Compound & Space group & Functional & Result \\
\hline
GaSi2Sb & Pmm2 & r2SCAN+rVV10 & net magnetic moment per formula unit 0.00 μB \\
In1 Li1 Mn2 Te4 & #121 & rSCAN & magnetic moment 0.00 μB per formula unit \\